Calculated properties

At the HISS level, LuCo2Ge2 (I4/mmm) (+3% uniaxial strain along [001]) shows a minimum optical phonon frequency ω_min at the Γ point (imaginary modes negative) of 104.7 1/cm.
At the HSE level, Zn2CdMgS4 (#111) (biaxial ε_∥ = -1%, (001) plane) shows a minimum optical phonon frequency ω_min at the Γ point (imaginary modes negative) of 72.24 1/cm.